Computed values

Compound & Symmetry & Theory & Result \\
\hline
SbCl₄F & I4/m, No. 87 & optB86b-vdW & volume of the conventional unit cell 304.8 Å³; number of formula units Z 2 \\
Zr3N4 & R-3m & PET-OMat-S (machine-learned potential) & volume of the conventional unit cell (hexagonal axes, 21 atoms) 260.8 Å³ \\
inverse spinel Mg2SnO4 & Imma & HSE & volume of the conventional unit cell 322.3 Å³; number of atoms in the cell 28; volume per atom 11.51 Å³ \\
TiSiC₂ & P6₃mc, No. 186 & GGA-PBE & volume of the conventional unit cell (Z = 2) 94.67 Å³; volume per atom 11.83 Å³ \\
NaAgCd₂In₂S₆ & Pm, No. 6 & r²SCAN & volume of the conventional unit cell 307.2 Å³; number of formula units Z 1; volume per atom 25.60 Å³ \\
PtCuPS₂ & Cmc2₁, No. 36 & HSE & volume of the conventional unit cell (Z = 4) 330.9 Å³ \\
Na₂BaSn & P6₃mc, No. 186 & HSE & volume of the conventional unit cell (8 atoms) 285.5 Å³ \\
Ca₂₀Si₈O₃₃(CO₃)₃ & P1, No. 1 & r²SCAN & volume of the conventional unit cell (Z = 1) 970.2 Å³ \\